DFT results

r2SCAN+rVV10 gives a-Bi0.13Al0.08Te0.79O1.895 (remark: a learned potential made the glass; this method failed its lab check; its conductivities tend to be low) a thermal conductivity (Allen-Feldman, 600 K) of 0.574 W m-1 K-1. r2SCAN+rVV10 gives a-Hf0.58Sc0.23Al0.19O1.79 (remark: a learned potential made the glass; this method failed its lab check; its conductivities tend to be low) a thermal conductivity (Allen-Feldman, 100 K) of 0.393 W m-1 K-1, a thermal conductivity (Allen-Feldman, 150 K) of 0.565 W m-1 K-1, a thermal conductivity (Allen-Feldman, 200 K) of 0.699 W m-1 K-1, a thermal conductivity (Allen-Feldman, 250 K) of 0.797 W m-1 K-1, a thermal conductivity (Allen-Feldman, 400 K) of 0.957 W m-1 K-1 and a thermal conductivity (Allen-Feldman, 500 K) of 1.01 W m-1 K-1. r2SCAN+rVV10 predicts that a-As0.24Te0.08Se0.68 (remark: a learned potential made the glass; this method failed its lab check; its conductivities tend to be low) has a thermal conductivity (Allen-Feldman, 100 K) of 0.132 W m-1 K-1, a thermal conductivity (Allen-Feldman, 150 K) of 0.139 W m-1 K-1, a thermal conductivity (Allen-Feldman, 200 K) of 0.142 W m-1 K-1, a thermal conductivity (Allen-Feldman, 250 K) of 0.144 W m-1 K-1, a thermal conductivity (Allen-Feldman, 400 K) of 0.146 W m-1 K-1 and a thermal conductivity (Allen-Feldman, 500 K) of 0.146 W m-1 K-1. r2SCAN+rVV10 gives a-Ti0.9Ge0.1O2 (remark: a learned potential made the glass; this method failed its lab check; its conductivities tend to be low) a thermal conductivity (Allen-Feldman, 600 K) of 1.40 W m-1 K-1. r2SCAN+rVV10 predicts that amorphous C85Si10H5 at 2.803 g/cm³ (remark: a learned potential made the glass; this method failed its lab check; its conductivities tend to be low) has a thermal conductivity (Allen-Feldman, 100 K) of 0.411 W m-1 K-1, a thermal conductivity (Allen-Feldman, 150 K) of 0.739 W m-1 K-1, a thermal conductivity (Allen-Feldman, 200 K) of 1.05 W m-1 K-1, a thermal conductivity (Allen-Feldman, 250 K) of 1.31 W m-1 K-1, a thermal conductivity (Allen-Feldman, 400 K) of 1.86 W m-1 K-1 and a thermal conductivity (Allen-Feldman, 500 K) of 2.06 W m-1 K-1. r2SCAN+rVV10 predicts that a-Ga0.2Ge0.16Se0.14S0.5 (remark: a learned potential made the glass; this method failed its lab check; its conductivities tend to be low) has a thermal conductivity (Allen-Feldman, 100 K) of 0.181 W m-1 K-1, a thermal conductivity (Allen-Feldman, 150 K) of 0.201 W m-1 K-1, a thermal conductivity (Allen-Feldman, 200 K) of 0.212 W m-1 K-1, a thermal conductivity (Allen-Feldman, 250 K) of 0.218 W m-1 K-1, a thermal conductivity (Allen-Feldman, 400 K) of 0.225 W m-1 K-1 and a thermal conductivity (Allen-Feldman, 500 K) of 0.227 W m-1 K-1. r2SCAN+rVV10 gives a-Ge0.21Sb0.39Se0.4 (remark: a learned potential made the glass; this method failed its lab check; its conductivities tend to be low) a thermal conductivity (Allen-Feldman, 100 K) of 0.148 W m-1 K-1, a thermal conductivity (Allen-Feldman, 150 K) of 0.156 W m-1 K-1, a thermal conductivity (Allen-Feldman, 200 K) of 0.159 W m-1 K-1, a thermal conductivity (Allen-Feldman, 250 K) of 0.160 W m-1 K-1, a thermal conductivity (Allen-Feldman, 400 K) of 0.162 W m-1 K-1 and a thermal conductivity (Allen-Feldman, 500 K) of 0.162 W m-1 K-1. r2SCAN+rVV10 gives a-Nb0.39La0.37Ti0.24O2.01 (remark: a learned potential made the glass; this method failed its lab check; its conductivities tend to be low) a thermal conductivity (Allen-Feldman, 600 K) of 0.892 W m-1 K-1. r2SCAN+rVV10 gives a-Ge0.08Sb0.19Te0.18S0.55 (remark: a learned potential made the glass; this method failed its lab check; its conductivities tend to be low) a thermal conductivity (Allen-Feldman, 600 K) of 0.168 W m-1 K-1. r2SCAN+rVV10 predicts that a-Si–C–N (60 at.% Si, 27 at.% C and 13 at.% N, ρ = 2.200 g/cm³) (remark: a learned potential made the glass; this method failed its lab check; its conductivities tend to be low) has a thermal conductivity (Allen-Feldman, 100 K) of 0.369 W m-1 K-1, a thermal conductivity (Allen-Feldman, 150 K) of 0.535 W m-1 K-1, a thermal conductivity (Allen-Feldman, 200 K) of 0.642 W m-1 K-1, a thermal conductivity (Allen-Feldman, 250 K) of 0.711 W m-1 K-1, a thermal conductivity (Allen-Feldman, 400 K) of 0.813 W m-1 K-1 and a thermal conductivity (Allen-Feldman, 500 K) of 0.842 W m-1 K-1. r2SCAN+rVV10 predicts that amorphous Sn69Zn25Ga6 oxide (remark: a learned potential made the glass; this method failed its lab check; its conductivities tend to be low) has a thermal conductivity (Allen-Feldman, 100 K) of 0.445 W m-1 K-1, a thermal conductivity (Allen-Feldman, 150 K) of 0.596 W m-1 K-1, a thermal conductivity (Allen-Feldman, 200 K) of 0.701 W m-1 K-1, a thermal conductivity (Allen-Feldman, 250 K) of 0.775 W m-1 K-1, a thermal conductivity (Allen-Feldman, 400 K) of 0.891 W m-1 K-1 and a thermal conductivity (Allen-Feldman, 500 K) of 0.926 W m-1 K-1. r2SCAN+rVV10 gives a-B-N-H (38 at.% N and 24 at.% H, balance B, ρ = 3.210 g/cm³) (remark: a learned potential made the glass; the glass is under strong stress; this method failed its lab check; its conductivities tend to be low) a thermal conductivity (Allen-Feldman, 100 K) of 0.501 W m-1 K-1, a thermal conductivity (Allen-Feldman, 150 K) of 0.975 W m-1 K-1, a thermal conductivity (Allen-Feldman, 200 K) of 1.45 W m-1 K-1, a thermal conductivity (Allen-Feldman, 250 K) of 1.88 W m-1 K-1, a thermal conductivity (Allen-Feldman, 400 K) of 2.83 W m-1 K-1 and a thermal conductivity (Allen-Feldman, 500 K) of 3.22 W m-1 K-1.